DFT results

Crystal; Symmetry; Case; Functional; Remark; Result
Sc11Mg9Pd4; Cmmm; -; DFT (r2SCAN); -; "energy above hull 2 meV/atom; cohesive energy 3.53 eV/atom; states at Fermi level 0.91 per eV per atom; unenhanced Sommerfeld coefficient 51.6 mJ/(mol K²); density 3.66 g/cm³"
TaNiCuAl; F-43m; -; PBEsol+DMFT; -; electronic heat capacity coefficient γ 4.456 mJ/(mol K²)
ZrRu2Ge; P4/mmm; -; PET-OMAD-S (machine-learned potential); -; entropy at 298.15 K 122.48 J/(mol K)
TaV2Te6; C2/m; -; r2SCAN+rVV10; -; "energy above hull 59 meV/atom; cohesive energy 4.14 eV/atom; states at Fermi level 0.37 per eV per atom; unenhanced Sommerfeld coefficient 7.92 mJ/(mol K²); density 7.36 g/cm³; formation energy with spin-orbit coupling -0.447 eV/atom"
CoNiPtCu4; C2/c; -; PBEsol+DMFT; -; electronic heat capacity coefficient γ 79.87 mJ/(mol K²)
alpha-La2W2O9; -; -; DFT (r2SCAN); -; "isochoric heat capacity (50 K) 52 J/(mol K); isochoric heat capacity (100 K) 118 J/(mol K); isochoric heat capacity (200 K) 202 J/(mol K); isochoric heat capacity (298 K) 247 J/(mol K); isochoric heat capacity (600 K) 299 J/(mol K); isochoric heat capacity (1000 K) 315 J/(mol K)"
amorphous As42Ge23Te35; -; -; r2SCAN+rVV10; a learned potential made the glass; "vibrational entropy at 300 K 5.09 k_B per atom; zero-point energy 24.6 meV/atom"
CoGe13Si17P; Pm; -; DFT (r2SCAN); -; "energy above hull 87 meV/atom; cohesive energy 4.27 eV/atom; states at Fermi level 0.02 per eV per atom; unenhanced Sommerfeld coefficient 1.9 mJ/(mol K²); density 3.77 g/cm³"
Ni3Ir8; C2/m; -; r2SCAN+DMFT at 600 K with a fixed double counting; -; "magnetic ions' share of the states at the poorer edge of the gap by DMFT, taken as 0 if there is no gap or a wide band sets it 0.00 %; electronic heat capacity coefficient by DMFT 33.7 mJ/(mol K²)"
Cr3Si4; I4/mmm; -; DFT (r2SCAN); -; "energy above hull 64 meV/atom; cohesive energy 4.35 eV/atom; states at Fermi level 0.36 per eV per atom; unenhanced Sommerfeld coefficient 5.95 mJ/(mol K²); density 5.49 g/cm³"
WPt2Ni2; C2/m; -; PBEsol+DMFT; -; electronic heat capacity coefficient γ 9.585 mJ/(mol K²)
KBa3NbO6; R-3c; -; DFT (r2SCAN); -; "vibrational entropy (50 K) 32 J/(mol K); vibrational entropy (100 K) 96 J/(mol K); vibrational entropy (200 K) 211 J/(mol K); vibrational entropy (298 K) 299 J/(mol K); vibrational entropy (600 K) 475 J/(mol K); vibrational entropy (1000 K) 613 J/(mol K)"
Rh4Zn3Sn; P4/mmm; -; r2SCAN, harmonic, at constant volume; -; harmonic heat capacity at 298 K by r2SCAN 188.8 J/(mol K)
Y3AlO; Pm-3m; -; DFT (r2SCAN); -; "lowest optical phonon at the zone centre (negative if imaginary) 151.6 cm⁻¹; mean linear thermal expansion coefficient at 300 K 11.12 10⁻⁶/K; mean Grüneisen parameter at 300 K 1.628; heat capacity at constant pressure at 300 K 117.85 J/(mol K); entropy at 298.15 K 154.75 J/(mol K)"
Y5Si2B8; P4/mbm; -; r2SCAN, quasi-harmonic to first order, at constant pressure, with the electrons' part, if any; -; heat capacity at constant pressure at 300 K by r2SCAN 274 J/(mol K)
glassy Cu56B22P22; -; -; DFT (r2SCAN); a learned potential made the glass; "states at Fermi level 0.25 per eV per atom; bare Sommerfeld coefficient 0.72 ×10⁻⁴ k_B/K per atom"
Y2TeO6; P212121; -; DFT (r2SCAN); -; "isochoric heat capacity (50 K) 22.5 J/(mol K); isochoric heat capacity (100 K) 67.5 J/(mol K); isochoric heat capacity (200 K) 132.3 J/(mol K); isochoric heat capacity (298 K) 169.2 J/(mol K); isochoric heat capacity (600 K) 207.0 J/(mol K); isochoric heat capacity (1000 K) 217.8 J/(mol K)"
cubic perovskite rubidium magnesium fluoride (RbMgF3); -; -; DFT (r2SCAN); -; "vibrational entropy (50 K) 7.0 J/(mol K); vibrational entropy (100 K) 31.0 J/(mol K); vibrational entropy (200 K) 83.0 J/(mol K); vibrational entropy (298 K) 123.5 J/(mol K); vibrational entropy (600 K) 204.5 J/(mol K); vibrational entropy (1000 K) 267.0 J/(mol K)"
1T-TiSe2; P-3m1; -; PBEsol+DMFT; -; electronic heat capacity coefficient γ 1.707 mJ/(mol K²)
Ga2O2(SeO3); P-1; -; PET-MAD, harmonic, at constant volume, on a structure that the potential relaxed and DFT didn't; -; harmonic heat capacity at 298 K by a learned potential 148.8 J/(mol K)
TiPd4In3; P4/mmm; -; DFT (r2SCAN); -; "energy above hull 13 meV/atom; cohesive energy 4.12 eV/atom; states at Fermi level 0.56 per eV per atom; unenhanced Sommerfeld coefficient 10.48 mJ/(mol K²); density 10.01 g/cm³"
Y4NiGa12; Im-3m; -; DFT (r2SCAN); -; "energy above hull 30 meV/atom; cohesive energy 3.84 eV/atom; states at Fermi level 0.17 per eV per atom; unenhanced Sommerfeld coefficient 7.0 mJ/(mol K²); density 6.70 g/cm³"
Co6SiSb; P4/mmm; -2.25% uniaxial strain along [001]; PBEsol+DMFT; -; electronic heat capacity coefficient γ 57.952 mJ/(mol K²)
FeNiP; P-62m; +1.8% shear strain between [11-20] and [0001]; PBEsol+DMFT; -; electronic heat capacity coefficient γ 32.94 mJ/(mol K²)